First-principles data

* ZrCuGeSb (space group P4/nmm, no. 129): r²SCAN states at the Fermi level 0.15 per eV per atom
* Pt3Cu (space group I4/mmm, no. 139): HSE03 (remark: without LO-TO splitting) highest zone-center phonon 203 cm-1
* CsIBr (space group Cm): r2SCAN+D3(BJ)-ATM+SOC (remark: doubtful) hole mass (harmonic mean over directions) 0.898 m_e
* TaCl5 (space group C2/m, no. 12): PBEsol formation energy -1.4 eV/atom [measured: formation enthalpy -859 kJ/mol (monoclinic, 298 K)]
* YSnTe3 (space group C2/m, no. 12): r2SCAN+rVV10 calculated band gap 0.0 eV
* LaMgGa (space group P-62m, no. 189): r²SCAN quadrupole coupling size (Mg) 2.21 MHz, highest NQR line (Mg) 0.652 MHz
* AgIn2AsS2 (space group I-4m2, no. 119): HSE06 calculated least direct gap 0.80 eV, calculated band gap with spin-orbit coupling 0.77 eV, calculated least direct gap with spin-orbit coupling 0.77 eV
* N (space group Immm, no. 71), at 3 GPa: r2SCAN+D3(BJ) volume 15 Å³/atom
* BiNbO5 (space group P2, no. 3): r2SCAN+rVV10 density 6.22 g/cm³, energy above competing phases 38 meV/atom, cohesive energy 5.36 eV/atom
* Cs3Ag3Bi2 (space group C2/m, no. 12): HSE06 calculated band gap 1.2 eV
* FeMoO3 (space group R-3, no. 148): r2SCAN+U, by a search for non-collinear orders net moment with spins free to turn 0.00 μB per formula unit
* (110)-oriented TiRh8 surface (space group I4/mmm, no. 139), 17.1 Å film: r2SCAN+SOC calculated band gap 0.0 eV